Simulation summary

Calculations on Li$_2$GeC$_3$Br$_4$ (P3m1, #156) with r2SCAN+rVV10 yield a volume of the unit cell (Z = 2) of 433.6 Å³.